At the r2SCAN, harmonic level, Sc3HfN4 [Pm-3m] shows a lowest zone-center optical phonon frequency from r2SCAN (imaginary modes shown as negative) of 198 cm^-1, a r2SCAN maximum zone-center phonon frequency without the nonanalytic correction of 547 cm^-1, a minimum r2SCAN phonon frequency at cell-doubling zone-boundary points (negative if imaginary) of 128 cm^-1, a r²SCAN minimum phonon frequency (negative if imaginary, otherwise set to 0) of 0 cm^-1, an ω$_{max}$ (r2SCAN) of 653 cm^-1 and a ⟨ω$_{ph}$⟩ (r2SCAN) of 377 cm^-1.
At the r2SCAN, harmonic level, SmS2 [C2/m] shows a lowest zone-center optical phonon frequency from r2SCAN (imaginary modes shown as negative) of 69 cm^-1, a r2SCAN maximum zone-center phonon frequency without the nonanalytic correction of 511 cm^-1, a minimum r2SCAN phonon frequency at cell-doubling zone-boundary points (negative if imaginary) of 49 cm^-1, a r²SCAN minimum phonon frequency (negative if imaginary, otherwise set to 0) of 0 cm^-1, an ω$_{max}$ (r2SCAN) of 511 cm^-1 and a ⟨ω$_{ph}$⟩ (r2SCAN) of 197 cm^-1.
According to r2SCAN, harmonic, orthorhombic CaTiO$_3$ [Pnma] has a lowest zone-center optical phonon frequency from r2SCAN (imaginary modes shown as negative) of -33 cm^-1, a r2SCAN maximum zone-center phonon frequency without the nonanalytic correction of 813 cm^-1, a minimum r2SCAN phonon frequency at cell-doubling zone-boundary points (negative if imaginary) of 50 cm^-1, a r²SCAN minimum phonon frequency (negative if imaginary, otherwise set to 0) of -33 cm^-1 and an ω$_{max}$ (r2SCAN) of 813 cm^-1.
At the r2SCAN, harmonic level, C49 TiSi$_2$ [Cmcm] shows a lowest zone-center optical phonon frequency from r2SCAN (imaginary modes shown as negative) of 200 cm^-1, a r2SCAN maximum zone-center phonon frequency without the nonanalytic correction of 474 cm^-1, a minimum r2SCAN phonon frequency at cell-doubling zone-boundary points (negative if imaginary) of 122 cm^-1, a r²SCAN minimum phonon frequency (negative if imaginary, otherwise set to 0) of 0 cm^-1, an ω$_{max}$ (r2SCAN) of 474 cm^-1 and a ⟨ω$_{ph}$⟩ (r2SCAN) of 295 cm^-1.
According to r2SCAN, harmonic, Ca2 O4 Zr1 [Pbam] has a lowest zone-center optical phonon frequency from r2SCAN (imaginary modes shown as negative) of 102 cm^-1, a r2SCAN maximum zone-center phonon frequency without the nonanalytic correction of 652 cm^-1, a minimum r2SCAN phonon frequency at cell-doubling zone-boundary points (negative if imaginary) of 69 cm^-1, a r²SCAN minimum phonon frequency (negative if imaginary, otherwise set to 0) of 0 cm^-1, an ω$_{max}$ (r2SCAN) of 658 cm^-1 and a ⟨ω$_{ph}$⟩ (r2SCAN) of 329 cm^-1.
According to r2SCAN, harmonic, Bi2 Rb3 Tl3 [Cmcm] has a lowest zone-center optical phonon frequency from r2SCAN (imaginary modes shown as negative) of 11 cm^-1, a r2SCAN maximum zone-center phonon frequency without the nonanalytic correction of 106 cm^-1, a minimum r2SCAN phonon frequency at cell-doubling zone-boundary points (negative if imaginary) of 2 cm^-1, a r²SCAN minimum phonon frequency (negative if imaginary, otherwise set to 0) of 0 cm^-1, an ω$_{max}$ (r2SCAN) of 109 cm^-1 and a ⟨ω$_{ph}$⟩ (r2SCAN) of 55 cm^-1.